DFT results

Ga4PAs3 (space group No. 7) / DFT (PBEsol) / unit cell volume (16 atoms): 351.8 Å³
Fe2O3 (space group No. 12) / PBE+U / unit-cell volume (20 atoms): 228.8 Å³ / volume per atom: 11.44 Å³
YScIn6 (space group P4/mmm) / optB88-vdW / volume of the conventional unit cell (Z = 1): 194.9 Å³
Au2AgZn (space group P4/mmm) / r²SCAN-L / unit cell volume: 67.88 Å³ / number of atoms in the cell: 4
NaYZr2O6 (space group No. 25) / SevenNet-l3i5 (machine-learned potential) / volume of the conventional unit cell (10 atoms): 154.3 Å³ / volume per atom: 15.43 Å³
NaTaI6 (space group C2/m) / r²SCAN+D3(BJ) / volume of the conventional unit cell: 622.1 Å³ / number of formula units Z: 2
CaFe3Ti4O12 (space group Im-3) / DFT (r2SCAN) / unit cell volume: 414.0 Å³ / number of atoms in the cell: 40 / volume per atom: 10.35 Å³
CuInSSe (space group No. 24) / SevenNet-0 (machine-learned potential) / volume of the conventional unit cell (Z = 4): 375.7 Å³
chalcopyrite CuAlS2 (space group I-42d) / MACE-MPA-0 (machine-learned potential) / unit cell volume: 301.2 Å³ / number of atoms in the cell: 16
CaIr4Si2 (space group P42/mnm) / PET-OMat-S (machine-learned potential) / conventional cell volume (Z = 2): 224.1 Å³
SrPd2Al (space group Pmmn) / PET-OMat-S (machine-learned potential) / volume of the unit cell (Z = 2): 181.3 Å³
TaTi2 (space group No. 227) / DFT (r2SCAN) / cell volume (24 atoms): 418.0 Å³